DFT results

| formula | space group | functional | total magnetic moment [μB/formula unit] |
|---|---|---|---|
| GdVO4 | I41/amd | r²SCAN+U | 0.00 |